Simulation summary

DFT-r2SCAN run on BaCaSn3 (Cmcm) finished: dip position in the reflection spectrum = 550 nm, reflectance at the dip minimum = 41 %